Simulation summary

1. LaNi2Ge2 in I4/mmm: DFT-PBEsol unit cell volume (Z = 2) 168.8 Å³, volume per atom 16.88 Å³